First-principles data

Cs2UI6 (P-3m1) by v2-sregTM => magnetic moment 0.22 μB per atom
AgCd2GaS4 (Pmn21), F on S's site, site 4b at 0.23 0.67 0.61 by r2SCAN with HSE06 band edges => transition level above valence band (+1/-1) 1.98 eV, transition level below conduction band (+1/-1) 0.24 eV